DFT results

CsNp(SO<sub>4</sub>)<sub>2</sub> in P2<sub>1</sub>/c, #14; r2SCAN shifted to the HSE06 gap; refractive index along the b axis at 589 nm 1.65; n (λ = 589 nm, E at 53° to a) 1.66; index of refraction at 589 nm for light polarized 24° from the c-axis 1.67